formula, symmetry, theory, smallest cell that fits diamond(001) within 2% [Å²], strain at the best simple match to diamond(001) [%]
ZrIrGe, Pnma, DFT-r2SCAN, 152, 11.9